First-principles data

HSE06 with spin-orbit coupling where it matters, over all directions predicts that CuGeAsS [R3m, no. 160] has an electron band mass of 0.11 m_0.

DFT (r2SCAN) gives CuNi3Se4 [P-4m2] an electric field gradient Vzz at Cu of -0.78 ×10²¹ V/m², a quadrupole asymmetry parameter for copper of 0.00, a Cu NQCC (absolute value) of 4.17 MHz and a Cu NQR frequency ν_NQR (highest line) of 2.08 MHz.

DFT (r2SCAN) predicts that La2GaAl2 [C2/m, no. 12] has a plasma energy of 2.38 eV, an rms band velocity at the Fermi level of 3.08 ×10⁵ m/s, a ρλ of 28.6 ×10⁻¹⁶ Ω m², an ωp,min of 2.18 eV, a largest principal value of ωp of 2.60 eV and a product of bulk resistivity and mean free path (ρ0λ) along the optimal axis of 23.7 ×10⁻¹⁶ Ω m².

DFT (r2SCAN) predicts that Sc2TiN3 [Immm, no. 71] has an EPC constant λ of 0.397 and a mean free path of electrons at 300 K of 7.989 nm.

DFT (r2SCAN) gives Ca2Rh3Pd [R-3m, no. 166] a lowest Γ-point phonon frequency excluding acoustic modes (imaginary reported as negative) of 88.84 1/cm.

DFT (r2SCAN) gives Ca2Pt2Ge [Fdd2, no. 43] an intensity reflection coefficient at 450 nm of 47 %, an intensity reflection coefficient at 550 nm of 53 %, an intensity reflection coefficient at 633 nm of 54 % and an intensity reflection coefficient at 650 nm of 56 %.

DFT (r2SCAN) predicts that Sr2ThZrN4 [P2/m, no. 10] has a ΔE_hull of 51 meV per atom, an E_coh of 5.79 eV per atom, a ρ of 7.01 g cm⁻³ and a formation energy with SOC of -1.500 eV per atom.

r2SCAN+D3(BJ) gives MoReS3Se [Cm, no. 8] a formation energy from the elements of -0.7 eV per atom.

DFT (r2SCAN) predicts that VPd2Pt [P21/m] has a magnetic moment per atom of 0.0 μB per atom.

r2SCAN shifted to the HSE06 gap predicts that Fr2LiScF6 [Fm-3m] has a direct absorption edge (α = 10 μm⁻¹) of 8.89 eV, a direct absorption coefficient at 589 nm of 0.00 per μm and a η_max of an ideal 0.5 μm thick solar cell (direct transitions only) of 0.0 %.

hybrid DFT (HSE06) predicts that K2Ni(CO3)(PO4) [P21/m, no. 11] has a theoretical band-gap energy of 1.5 eV.

r2SCAN+rVV10 predicts that Fm-3m KH(110) on Pnma CsPbBr3(010) has a work of interfacial separation of 0.703 J/m^2, a shortest interatomic distance across the interface of 1.98 Å and an interface dipole (ID) of -2.66 eV.